- kosmochlor (NaCrSi2O6), neutral sodium monovacancy (V_{Na}), 40-atom simulation cell: HSE06 (remark: doubtful: the k-mesh, or the interpolation on it, may be too coarse) calculated HOMO-LUMO gap 0.121 eV
- Ca2NiIr3Ge4 (P-4m2): r2SCAN formation energy -0.62 eV atom⁻¹
- chromium tantalate (CrTaO4) (P2/m): r2SCAN+U density 7.20 g/cm3, ΔE vs. competing phases 85 meV/atom
- Cu2ZnSiTe2Se2 (C2), n-type conduction: r2SCAN + spin-orbit coupling (remark: The undoped crystal's own electrons and holes change the coefficient by 10 μV/K or more up to 10¹⁸ per cm³ at 900 K, and the second set's often at heavier doping and lower temperature too. Those values hang on the gap, and on giving electrons and holes the same relaxation time. r2SCAN usually makes a gap too narrow. HSE06 gives these bands a gap of 1.24 eV) Seebeck coefficient at room temperature and a carrier concentration of 1e+18 cm⁻³ -264 μV/K, Seebeck coefficient at room temperature and a carrier concentration of 1e+19 cm⁻³ -148 μV/K, Seebeck coefficient at room temperature and a carrier concentration of 1e+20 cm⁻³ -67 μV/K
- C8H12ClN3O3S (P2_1): HSE06 calculated Eg 4.07 eV
- CdInGaSe2Te2 (C2), [001] axis strained by +2.4%, remaining dimensions unchanged: DSH calculated Eg^dir 2.021 eV
- BaFeGe3 (I4mm): r2SCAN + spin-orbit coupling orbital contribution to the Fe magnetic moment with spins oriented along the c axis 0.046 μB
- Rh2In3 (P-3m1), external pressure of 8 GPa: HSE03 near-Fermi-level density of states (DOS, window half-width ≈ 0.2 eV) 0.517 states/eV per atom
- D019 MoCo3: r2SCAN DOS(EF) 0.69 per eV per atom
- Mg2Cu3Ge (R-3m): r2SCAN modulus of the copper nuclear quadrupole coupling e²Qq/h 20.0 MHz, highest-frequency Cu NQR line 10.7 MHz, electric field gradient (EFG) Vzz at germanium nuclei -2.85 ×10²¹ V/m², asymmetry parameter η of the Ge EFG tensor 0.00, modulus of the germanium nuclear quadrupole coupling e²Qq/h 13.5 MHz, highest-frequency Ge NQR line 2.25 MHz
- junction between Si1−xGex (x = 0.21875) and Ge (substrate: Ge(001)): HSE06 + spin-orbit coupling Ec(second layer) - Ec(first layer) 0.592 eV, Ev(first layer) - Ev(second layer) -0.415 eV, calculated band gap of the first layer 0.539 eV, calculated band gap of the second layer 0.716 eV
- K2AgSb3O9 (Pn-3), substitutional nitrogen impurity at the oxygen site (N_{O}), Wyckoff position 24h (0.04, 0.09, 0.75): r2SCAN with HSE06 band edges donor level (+1/0) above Ev 0.69 eV, donor level (+1/0) below Ec 2.23 eV, acceptor level (0/-1) above Ev 1.95 eV, acceptor level (0/-1) below Ec 0.97 eV
- FrCoO2 (Cmcm): r2SCAN+U effective mass of holes in the c direction 2.5 mₑ, effective hole mass parallel to a 42 mₑ
- Ba2GeO3 (P2_1/m): r2SCAN density 5.71 g/cm3, ΔE vs. competing phases 159 meV/atom, atomization energy per atom 5.11 eV atom⁻¹
- Y2Ir2In (Immm): r2SCAN DOS(EF) 0.67 per eV per atom
- hafnium oxide (HfO2) (Pca2_1), silicon–aluminum complex (Si_{Hf}–Al_{Hf}): HSE06 (remark: the host may rearrange around Al_Hf–Si_Hf(+2); the host may rearrange around Al_Hf(+1)) association energy (> 0 is attractive) for Fermi level at the host's own trapped hole's level 0.72 eV
- MgCdHgS3 (P3m1): PBEsol calculated Eg 0.69 eV
- NaSmSe2 (R-3m), (10-14) face: band alignment in G0W0 (on r2SCAN's bands) (remark: about 1.7 eV more on a face of like energy) conduction-band margin for H₂ generation at pH 7 from one-shot GW 1.10 eV
- CsZnCoH6 (P312), external pressure of 3 GPa: HSE06 calculated Eg^dir 3.803 eV, orientationally averaged effective hole mass (harmonic average) 0.709 mₑ
- ScAuO2 (R-3m): r2SCAN electron band mass 0.63 mₑ
- LiCu2VS4 (P222): r2SCAN shear modulus μ 12 GPa, Young's modulus 32 GPa
- Ag3Ga2AlSeS5 (P1): PBEsol atomic volume 21.4 Å3/atom
- Ag3CrCl2F6 (C2/m): HSE06 calculated single-spin-channel band gap 3.43 eV
- RhPSe (Pca2_1): r2SCAN Rh 4d orbital occupancy per atom 8.2, rhodium 4d band centre (filled states only, valence band top at zero) -2.66 eV, P 3p orbital occupancy per atom 3.3, phosphorus 3p band centre (filled states only, valence band top at zero) -3.65 eV, Se 4p orbital occupancy per atom 4.3, selenium 4p band centre (filled states only, valence band top at zero) -3.69 eV